First-principles data

Q: What does DFT-HSE06 give for FeBr3 (R-3)?
A: The calculated bandgap is 2.3 eV.

Task: estimate the DFT-HSE06 result for ytterbium telluride (YbTe) (Fm-3m, No. 225) (using the r2SCAN-rVV10 relaxed structure).
Answer: calculated bandgap 0.9 eV
Measurements on it find an optical gap of 1.8 eV (optical absorption).

Q: What does DFT-HSE06 give for Sr3PaV2O9 (P1, No. 1)?
A: The calculated bandgap is 1.8 eV.

Task: estimate the DFT-HSE06 result for cesium hexabromotantalate(V) (CsTaBr6) (C2/m, No. 12).
Answer: calculated bandgap 3.1 eV

Task: estimate the DFT-PBEsol result for Mn2Co2Pt2AlGa (Pmn21, No. 31) ((2+2) SL).
Answer: calculated bandgap 0.0 eV